DFT results

1. HfScIn [P4/nmm]: PET-OMat-S (machine-learned potential) unit cell volume (6 atoms) 142.5 Å³, volume per atom 23.75 Å³
2. Cd2Sb2O7 [Fd-3m]: r²SCAN unit cell volume 1092 Å³, number of formula units Z 8
3. Ga3NAs2 [I-4m2]: PET-OMAD-S (machine-learned potential) unit cell volume 219.8 Å³, number of formula units Z 2
4. L12 CrNi3: MEAM (force field) unit cell volume 44.46 Å³, number of formula units Z 1
5. DyHoTm2N4 [P2/m]: r²SCAN unit cell volume (Z = 1) 112.5 Å³
6. YNi2GeSb [Fmm2]: LDA unit cell volume 333.9 Å³, number of atoms in the cell 20
7. CrSeO6 [P4mm]: PET-OMat-S (machine-learned potential) unit cell volume (Z = 1) 121.3 Å³
8. MoCrO6 [Pm]: LDA+U (remark: doubtful: it relaxed to a cell whose proportions differ from the given one's by over 8%) unit cell volume (8 atoms) 110.4 Å³, volume per atom 13.81 Å³